Computed values

When Ti2NCl2 MXene is calculated with r²SCAN+rVV10, the average in-plane plasma frequency is 4.37 eV.